Calculated properties

With r2SCAN, we obtain for an isolated Ge impurity in TiNb3C4 [#65] an E_sol(Ge_C) of 3.44 eV, a solution energy of Ge on the C site at saturation of 3.44 eV and a volume change per Ge atom substituting for C of 12.1 Å3.